DFT results

[HSE] LiAgTe in No. 67: calculated band gap = 2.64 eV
[HSE] UB12H12 in No. 159: calculated band gap = 1.50 eV
[HSE] Al7BN8 in No. 8: calculated band gap = 5.08 eV
[HSE] MgZn2CdO4 in Pmmm: calculated band gap = 2.26 eV
[r²SCAN] CaPdAgSn in No. 216: calculated band gap = 0.00 eV
[MN15] MgAg2SnSe4 in No. 82: calculated band gap = 2.54 eV
[GW (G0W0 from HSE06)] AgIn3Sb2Te2 in No. 115, start: HSE06: calculated band gap = 0.52 eV
[GGA-PBEsol] WVSe2Te2 in No. 156: calculated band gap = 0.00 eV